First-principles data

1. hexagonal Al<sub>4</sub>ZnSr<sub>3</sub> in P6<sub>3</sub>mc: DFT-r2SCAN total magnetic moment per atom 0.00 μB per atom